First-principles data

Formula  Symmetry  Case  Functional  Result
TaNbO5  P2/m  N substituting for O (site 6 of 6), 10% N  r2SCAN meta-GGA  net spin magnetic moment per cell 1 Bohr magnetons; largest single-site spin moment (m_max) 0.285 Bohr magnetons
HgBa2TeF4  P3m1  -  rev-vdW-DF2  magnetization M 0.0 μB per atom